First-principles data

[HSE06 with spin–orbit coupling] BaBiNbO6 (P-31c, no. 163), electron transport: peak relaxation-time-normalized power factor at room temperature = 9.2 ×10¹⁰ W/(m K² s), peak relaxation-time-normalized power factor at 600 K = 18 ×10¹⁰ W/(m K² s), peak relaxation-time-normalized power factor at 900 K = 26 ×10¹⁰ W/(m K² s)
[PBEsol] MgLaPdAg (R3m), (11-20) surface, 9.3 Å film: computed bandgap energy = 0.00 eV
[PBEsol with spin–orbit coupling] La2RhIrB2N2 (P-4m2): plasma energy ħω_p = 3.4 eV, root mean square electron velocity on the Fermi surface = 0.51 ×10⁶ m/s, Fermi-level density of states g(EF) summed over spin = 0.24 per eV per atom, λ = 0.32, transport e-ph coupling strength (λtr) = 0.30, λtr-weighted median phonon energy = 25 meV
[r2SCAN] LaCePd6 (P4/mmm, no. 123): mean atoms-in-molecules (AIM) basin volume for La = 18.2 Å3, mean atoms-in-molecules (AIM) basin volume for Ce = 17.0 Å3, mean atoms-in-molecules (AIM) basin volume for Pd = 18.3 Å3